First-principles data

formula & symmetry & functional & result \\
\hline
Ca2CdO3 & Immm & LDA & unit cell volume (Z = 2) 165.3 Å³; volume per atom 13.78 Å³ \\
SrPdH$_6$ & R$\bar{3}$m & r2SCAN & cell volume (hexagonal axes) 248.9 Å³; number of formula units Z 3 \\
KNa$_2$AuS$_2$ & Pnnm & PBEsol & cell volume (12 atoms) 333.2 Å³ \\
NbPd & P4/mmm & r²SCAN-L & volume of the conventional unit cell 32.62 Å³; number of atoms in the cell 2 \\